DFT results

r2SCAN predicts that the (110) Ta₂WOs surface (space group Fm3̄m) has a surface energy of 3.28 J/m2.

HSE06 predicts that RuBiAs (space group P2₁/c) has a near-Fermi-level density of states (DOS, window half-width ≈ 0.4 eV) of 0.486 states/eV per atom.

r2SCAN+rVV10 predicts that YInSe₃ (space group R3m) has a shear modulus of 18.5 GPa, a tensile modulus of 47.4 GPa, a Poisson ratio of 0.28, a calculated density of 5.12 g/cm3, an inverse volume compressibility of 34.2 GPa and an elastic anisotropy (universal index) of 1.2.

r2SCAN predicts that Sc₃AlCrN₅ (space group Cm) has a formation energy from the elements of -1.77 eV per atom.

r2SCAN+U+rVV10 predicts that NaMnIn₂Cl₅ (space group Cmc2₁) has an abs(CQ) for Mn of 14.9 MHz and a highest pure quadrupole resonance frequency of manganese of 4.23 MHz.

r2SCAN+U gives Mg(VO)2(PO4)2 (space group P21/c) (at 300 K) a cubic anharmonicity of the forces at classical thermal amplitudes as a percentage of the harmonic term of 14, a 100 × τ_4ph⁻¹/τ_total⁻¹ for heat-carrying modes of 7 and a coherences' conductivity κC as a percentage of total lattice thermal conductivity of 9.

r2SCAN gives a self-localized electron in Ca₂BiGaO₆ (space group P2₁/c) (remark: no self-trapped carrier was found) a trapping energy E_trap of 0.00 eV.

r2SCAN+rVV10 predicts that C₁₈H₁₄F₄I₂N₂S₂ (space group P1̄) has a B0 of 10 GPa.

r2SCAN gives ZrAgAu₂ (space group Pmmn) a width of the hyperbolic region of 0.00 eV and a ⟨ε2^inter⟩ (800–2500 nm) of 29.

PBEsol+DMFT predicts that Cr₃Al₄Ga₄ (space group Cm) has a largest lasting magnetic moment of any d shell in the paramagnetic regime of 1.054 Bohr magnetons, a highest instantaneous on-site magnetic moment of the d electrons of 2.204 Bohr magnetons and a m*/m_band of 1.754.

r2SCAN with HSE06 band edges predicts that an O-site vacancy (VO) in Li₈Ta₂O₉ (space group P1̄) (2i Wyckoff site with reduced coordinates (0.42, 0.36, 0.06)) has a PL band width W(300 K) for hole capture by the +1 state of 0.79 eV.

r2SCAN+rVV10, against HSE06's band edges predicts that interstitial Co in Ag2HgSiSe4 (space group I-42m) has a depth of the donor charge transition level from the CBM of 0.05 eV and an ionization energy of the deepest defect level, measured from the nearer band edge of 0.40 eV.

r2SCAN gives the (100) Bi₆Cr₂O₁₅ surface (space group Ccc2) (a half-occupied layer of O termination above O and O) an out-of-plane displacement of outer oxygen atoms (positive away from the slab centre) of 0.04 Å.

r2SCAN predicts that the (100) ordered Hf₀.₇₅Zr₀.₂₅N surface (space group Pm3̄m) has a surface energy of 1.65 J/m2.

r2SCAN predicts that Ti₃Mn₂Al (space group P4/mmm) has an ε″ (interband, 3 eV) of 25 and an ε″ (interband, 5 eV) of 8.3.

r2SCAN predicts that Ag₈SeCl₆ (space group R3̄) has a conduction-band effective mass parallel to the ab plane of 0.23 m₀ and an electron effective mass along c of 0.27 m₀.